{"compound": "Ac3VN5", "space_group": "I4/mcm", "method": "HSE06 hybrid DFT", "maximum magnitude of the atomic-sphere moment μ(N) [μ_B]": 0.63}
{"compound": "monoclinic Mn2VO9", "space_group": "No. 4", "method": "HSE06 hybrid DFT", "maximum magnitude of the atomic-sphere moment μ(Mn) [μ_B]": 0.84, "maximum magnitude of the atomic-sphere moment μ(O) [μ_B]": 0.11}